DD-RSH-CAM predicts that H at an interstitial site (Hᵢ) in PbHgP₁₄ (Pnma) has a charge-state transition level (+1/-1) referenced to the VBM of 1.47 eV and a charge-state transition level (+1/-1) under the CBM of 0.63 eV.
PET-OMAD-S (machine-learned potential) gives HgMgGe₂As₄ (I-4) (uniaxial [001] strain of +2.4%) a wavenumber of the lowest-lying optical phonon at the Brillouin zone centre (negative if imaginary) of 31.09 cm^-1.
r²SCAN+U predicts that NiHo₂B₄O₁₀ (P2₁/c) has an average vibrational frequency of the holmium atoms of 147 cm^-1, an average vibrational frequency of the nickel atoms of 244 cm^-1, an average vibrational frequency of the boron atoms of 824 cm^-1 and an average vibrational frequency of the oxygen atoms of 561 cm^-1.
r²SCAN predicts that ZnFeLa₂N (P4/mmm) has a Bader partial charge averaged over La sites of 1.33 e, a Bader partial charge averaged over Fe sites of 0.11 e, a Bader partial charge averaged over Zn sites of -1.12 e and a Bader partial charge averaged over N sites of -1.65 e.